{"formula": "inverse spinel Mg2TiO4", "sg": "Imma, No. 74", "xc": "rigid-ion Morse (force field)", "volume of the unit cell [Å³]": 307.6, "number of atoms in the cell": 28}